Calculated properties

Task: estimate the r2SCAN+rVV10 with HSE06 band edges result for tetragonal Ni3P(110) on a rock-salt KH(100) substrate (remark: this method failed a lab check: a barrier's change between two metals on one substrate).
Answer: Schottky barrier height for electrons 0.95 eV and Schottky barrier height for holes 3.56 eV

Task: estimate the r2SCAN with hybrid band edges result for the a-B2O3/GaN insulator-semiconductor interface (remark: a learned potential made the glass; this method failed a lab check: barrier for electrons).
Answer: electron barrier height 4.69 eV

Q: What does r2SCAN with HSE06 band edges give for Nb3Ga2 in contact with ZnO(0001) (remark: this method failed its lab check)?
A: The Schottky barrier height for electrons is -0.41 eV and the Schottky barrier height for holes is 2.91 eV.

Task: estimate the r2SCAN+rVV10 with HSE06 band edges result for body-centered tetragonal In(101) on an orthorhombic AgCu2PS4(010) substrate (remark: this method failed a lab check: a barrier's change between two metals on one substrate).
Answer: Schottky barrier height for electrons 1.10 eV and Schottky barrier height for holes 1.40 eV

Task: estimate the r2SCAN+rVV10 with HSE06 band edges result for hexagonal Ti2GaC(0001) on a tetragonal Ga2AsP(100) [zincblende (110)] substrate (remark: this method failed a lab check: a barrier's change between two metals on one substrate).
Answer: Schottky barrier height for electrons 0.89 eV and Schottky barrier height for holes 0.87 eV

Task: estimate the r2SCAN with HSE06 band edges result for YCu5 in contact with Ge(001) (remark: this method failed its lab check).
Answer: Schottky barrier height for electrons 0.40 eV and Schottky barrier height for holes 0.25 eV

Task: estimate the r2SCAN+rVV10 with HSE06 band edges result for hexagonal Be(10-10) on a monoclinic Rb2PaF7(001) substrate (remark: this method failed a lab check: a barrier's change between two metals on one substrate).
Answer: Schottky barrier height for electrons 0.29 eV and Schottky barrier height for holes 5.63 eV

Q: What does r2SCAN+rVV10 with HSE06 band edges give for Fm-3m Au(100) on P21/c Pb2O3(10-1) (remark: this method failed a lab check: a barrier's change between two metals on one substrate)?
A: The Schottky barrier height for electrons is 0.576 eV and the Schottky barrier height for holes is 1.41 eV.

Q: What does r2SCAN+rVV10 with HSE06 band edges give for I4/mcm Nb5Ge3(110) on Pnma SrH2(100) (remark: this method failed a lab check: a barrier's change between two metals on one substrate)?
A: The Schottky barrier height for electrons is 0.97 eV and the Schottky barrier height for holes is 3.24 eV.

Task: estimate the r2SCAN+rVV10 with HSE06 band edges result for I4/mmm MoSi2(001) on Fm-3m BaS(100), fit 2 (remark: this method failed a lab check: a barrier's change between two metals on one substrate).
Answer: Schottky barrier height for electrons 0.337 eV and Schottky barrier height for holes 2.73 eV

Q: What does r2SCAN with HSE06 band edges give for PdCoO2 in contact with Si(001) (remark: this method failed its lab check)?
A: The Schottky barrier height for electrons is 0.36 eV and the Schottky barrier height for holes is 0.76 eV.

Q: What does r2SCAN+rVV10 with HSE06 band edges give for rhombohedral LiPb(11-20) on a trigonal BaMg2As2(0001) substrate (remark: this method failed a lab check: a barrier's change between two metals on one substrate)?
A: The Schottky barrier height for electrons is 0.76 eV and the Schottky barrier height for holes is 0.81 eV.